Calculated properties

r²SCAN gives Zr6RuIn2 (space group P-62m) an unscreened plasma energy of the conduction electrons of 3.22 eV, a lowest of the three principal unscreened plasma energies of 2.12 eV, a lowest volume plasmon energy Ep of 15.27 eV, a total solar absorptance of an opaque surface of 44 %, a luminous transmittance T_lum for a 10 nm thin film of 25 % and a bandwidth of hyperbolic dispersion of 0.00 eV.